Formula  Method  Remark  N(EF) [per eV per atom]  Bare linear-in-T coefficient of the electronic specific heat [×10⁻⁴ k_B/K per atom]
amorphous Ni54Zr19N27 (at.%)  r2SCAN  a learned potential made the glass; the alloy has partly unmixed  0.71  2.0